Computed values

* InGaZnO4 [R3m]: PBEsol unit-cell volume (hexagonal axes, 21 atoms) 244.7 Å³, volume per atom 11.65 Å³
* Ca2Pd2Al [Immm, #71]: r²SCAN unit-cell volume 217.5 Å³, number of formula units Z 2
* ZrNb3Os [R3m, #160]: PBEsol unit-cell volume (hexagonal axes) 257.1 Å³, number of formula units Z 3, volume per atom 17.14 Å³
* Ca6STeSe4 [C2/m]: PET-MAD-S 1.6 (machine-learned potential) unit-cell volume 641.0 Å³, number of formula units Z 2
* K2HfO3 [Cmc21]: r²SCAN+rVV10 unit-cell volume (24 atoms) 415.9 Å³, volume per atom 17.33 Å³
* Fr2NbIBr5 [I4mm, #107]: r²SCAN+rVV10 unit-cell volume 661.3 Å³, number of formula units Z 2
* RbKSeS [P3m1, #156]: MACE-MPA-0 (machine-learned potential) unit-cell volume 144.2 Å³, number of formula units Z 1
* Pb2CdSnS4 [R3m, #160]: PBE0+SOC unit-cell volume (hexagonal axes, 24 atoms) 593.6 Å³, volume per atom 24.73 Å³